Simulation summary

When GdB12 [Fm-3m] is calculated with r2SCAN, the net magnetic moment is 0.00 μB per formula unit.
When ZrCrMo5P4 [Amm2] is calculated with r2SCAN (remark: another spin order may be lower), the net magnetic moment is 2.65 μB/formula unit.
When NpGa2 [Fd-3m] is calculated with PBEsol (remark: another spin order may be lower), the total magnetic moment is 4.18 μB/formula unit.
We ran PBE on CeS [Fm-3m] and found that its total spin moment is 0.00 μB/formula unit.
We ran HSE12 on HfCrAl4 [Pmma] (remark: other calculations of this phase find no net moment) and found that its net magnetic moment is 1.98 μB/formula unit.
When Zn2V2O7 [P21/c] is calculated with r2SCAN, the total spin moment is 0.00 μB per formula unit.
We ran r2SCANh on LaBiO2Cl2 [Imma] and found that its total spin moment per formula unit is 0.00 μB.
We ran LDA+U on Cr2OSI2 [Pmm2] (remark: another spin order may be lower) and found that its total magnetic moment per formula unit is 6.0 μB.
We ran r2SCAN+rVV10 on Ba2SbI [I41/amd] and found that its magnetic moment per formula unit is 0.00 μB.
We ran r2SCAN on Y3Pt4Ge4 [Immm] and found that its total magnetic moment is 0.00 μB/formula unit.
When Mg3Ga2P4 [I-42m] is calculated with r2SCAN, the total spin moment per formula unit is 0.00 μB.
We ran r2SCAN on GeNb6O16 [Cc] and found that its net magnetic moment is 0.00 μB per formula unit.
When Ti4Ta2C4Sb3 [P-6m2] is calculated with r2SCAN, the magnetic moment is 0.00 μB per formula unit.
When KMgFeF6 [Imma] is calculated with PBE+U, the net magnetic moment is 0.00 μB/formula unit.
We ran r2SCAN+rVV10 on MoSeS [P-3m1] and found that its total magnetic moment per formula unit is 0.00 μ_B.
When Y4CN [Imma] is calculated with r2SCAN, the magnetic moment per formula unit is 0.00 μB.